Simulation summary

Li2SnN2 (P-3m1) / r2SCAN / shear modulus G: 98 GPa / tensile modulus: 234 GPa
rhombohedral ZnSiSb2 (R3m) / r²SCAN+D4 / shear modulus G: 23 GPa / tensile modulus: 61 GPa
monoclinic LiSH·H2O (C2/m) / r²SCAN+rVV10 / shear modulus G: 9.0 GPa / tensile modulus: 23.9 GPa / negative ratio of transverse to axial strain: 0.33 / crystallographic density D_x: 1.41 g/cc / modulus of hydrostatic compression: 21.8 GPa / A^U: 4.0
In2Ga3Sb3As2 (Imm2) / r²SCAN+rVV10 / shear modulus G: 32 GPa / tensile modulus: 82 GPa
Sr2Zn4SnGe3 (P-4m2) / r2SCAN / shear modulus G: 32.2 GPa / tensile modulus: 82.3 GPa / negative ratio of transverse to axial strain: 0.28 / crystallographic density D_x: 6.07 g/cc / modulus of hydrostatic compression: 62.3 GPa / A^U: 0.16
SrYMg2 (P4/mmm) / r2SCAN / shear modulus G: 17.6 GPa / tensile modulus: 44.2 GPa / negative ratio of transverse to axial strain: 0.25 / crystallographic density D_x: 2.93 g/cc / modulus of hydrostatic compression: 30.1 GPa / A^U: 2.4
orthorhombic V3WMo8 (Immm) / r2SCAN / shear modulus G: 111 GPa / tensile modulus: 292 GPa / negative ratio of transverse to axial strain: 0.31 / crystallographic density D_x: 10.2 g/cc / modulus of hydrostatic compression: 259 GPa / A^U: 0.37
trigonal ordered Mg0.5Zn0.5O (P3m1) / r2SCAN / shear modulus G: 46 GPa / tensile modulus: 125 GPa
tetragonal CaMn2Ge2 (I4/mmm) / r2SCAN / shear modulus G: 48 GPa / tensile modulus: 116 GPa
tetragonal potassium tetrafluoromanganate(II) (K2MnF4) (I4/mmm) / r²SCAN+U / shear modulus G: 21.8 GPa / tensile modulus: 57.0 GPa / negative ratio of transverse to axial strain: 0.30 / crystallographic density D_x: 3.02 g/cc / modulus of hydrostatic compression: 48.6 GPa / A^U: 0.51 [measured: density = 3 g/cm³ (K2NiF4 type, pycnometry)]
orthorhombic SrZnP2 (Pnma) / r2SCAN / shear modulus G: 39.3 GPa / tensile modulus: 96.7 GPa / negative ratio of transverse to axial strain: 0.23 / crystallographic density D_x: 4.24 g/cc / modulus of hydrostatic compression: 59.3 GPa / A^U: 0.20
hR24-WB3 (R-3m) / r2SCAN / shear modulus G: 254 GPa / tensile modulus: 595 GPa
tetragonal Nb2Ni9Al (P4/mmm) / r2SCAN / shear modulus G: 90.7 GPa / tensile modulus: 239 GPa / negative ratio of transverse to axial strain: 0.32 / crystallographic density D_x: 8.76 g/cc / modulus of hydrostatic compression: 219 GPa / A^U: 0.50
hexagonal SrAu6Ga4 (P-6m2) / r2SCAN / shear modulus G: 21.7 GPa / tensile modulus: 60.8 GPa / negative ratio of transverse to axial strain: 0.40 / crystallographic density D_x: 12.4 g/cc / modulus of hydrostatic compression: 101 GPa / A^U: 0.34
monoclinic Mg3Ni2In4 (C2/m) / r2SCAN / shear modulus G: 20.3 GPa / tensile modulus: 54.0 GPa / negative ratio of transverse to axial strain: 0.33 / crystallographic density D_x: 5.99 g/cc / modulus of hydrostatic compression: 45.9 GPa / A^U: 3.4
tetragonal Sr2Ca4Bi3O2 (I4/mmm) / r²SCAN+rVV10 / shear modulus G: 21.6 GPa / tensile modulus: 56.2 GPa / negative ratio of transverse to axial strain: 0.30 / crystallographic density D_x: 5.53 g/cc / modulus of hydrostatic compression: 47.0 GPa / A^U: 2.7
orthorhombic BaLu2Te4 (Pnma) / r2SCAN / shear modulus G: 25 GPa / tensile modulus: 62 GPa
Mg2Zr2Zn (I4/mmm) / r2SCAN / shear modulus G: 36.6 GPa / tensile modulus: 92.8 GPa / negative ratio of transverse to axial strain: 0.27 / crystallographic density D_x: 4.77 g/cc / modulus of hydrostatic compression: 65.7 GPa
orthorhombic CaRh2O4 (Pnma) / r2SCAN / shear modulus G: 87.7 GPa / tensile modulus: 230 GPa / negative ratio of transverse to axial strain: 0.31 / crystallographic density D_x: 6.79 g/cc / modulus of hydrostatic compression: 202 GPa / A^U: 0.24
orthorhombic AgSn2Sb3 (Immm) / r2SCAN / shear modulus G: 23 GPa / tensile modulus: 61 GPa